Simulation summary

r2SCAN predicts that monoclinic Cu3Se2F2 in P2_1/c has a mean net atomic charge of Cu from Bader analysis of 0.79 e, a mean net atomic charge of Se from Bader analysis of -0.44 e and a mean net atomic charge of F from Bader analysis of -0.75 e.
HSE06 gives tetragonal NaHgAs in P4/nmm a calculated VBM–CBM gap of 0.0 eV.
r2SCAN gives cubic Cs2CeCl6 (dicesium cerium hexachloride) in Fm-3m a modulus of rigidity (Hill average) of 5.34 GPa, a polycrystalline Young's modulus (Hill) of 13.78 GPa, an elastic modulus C11 of 16.30 GPa, an elastic modulus C12 of 8.27 GPa and an elastic modulus C44 of 6.46 GPa.
r2SCAN gives trigonal SrCrNpO6 in P-31c an E_hull of 91 meV/atom, an atomization energy per atom of 5.81 eV atom⁻¹, a density ρ of 6.02 g/cm^3 and a heat of formation with spin-orbit effects included of -2.872 eV atom⁻¹.
r2SCAN+U gives monoclinic Cr5O8 in C2/m a magnetization M of 0.6 Bohr magnetons per atom.
r2SCAN+U gives cubic Mn-I boracite (Mn3B7O13I) a magnetization M of 0.0 Bohr magnetons per atom.
mBEEF gives Nb substituting for vanadium in tetragonal TiV2Co9 in P4/mmm (1 in 8) an electronic density of states near the Fermi level (within about 0.4 eV) of 0.739 states/eV per atom.
r2SCAN predicts that a neutral K vacancy (site 2 of 2) in trigonal K3ZrTa2O9 in P-3m1 (45-atom cell) has an average outward displacement of the defect's nearest neighbors of 0.043 Å and a max. displacement of host atoms of 0.048 Å.
r2SCAN gives the (210) surface of Ra6ThO8 in Fm-3m a surface energy σ of 0.6 J/m2.
r2SCAN predicts that trigonal ScPd2AgGa2 in P-3m1 has a Pd quadrupolar coupling constant C_Q (absolute value) of 84.4 MHz, a highest NQR transition frequency for Pd of 25.3 MHz, a V_zz(Ag) of 2.30 ×10²¹ V/m², a (V_xx − V_yy)/V_zz at the Ag site of 0.00, a V_zz(Ga) of 9.08 ×10²¹ V/m² and a (V_xx − V_yy)/V_zz at the Ga site of 0.00.
r2SCAN+D4 predicts that rhombohedral RbSrCaO6I in R3 has an atomic volume of 16 Å³/atom.
r2SCAN gives SrBePaN3 in P21/m a splitting of the top two valence bands of 0.00 eV.